According to r2SCAN+rVV10, the random-alloy phase of CdGe(As1−xPx)2 (x = 0.25) in No. 122 has an E_form of -0.1 eV per atom.
According to r2SCAN meta-GGA, cubic Cu3 Mn1 Na1 S4 in No. 215 has a μ_Cu of -0.09 μ_B, a μ_Mn of 3.08 μ_B and a μ_S of -0.04 μ_B.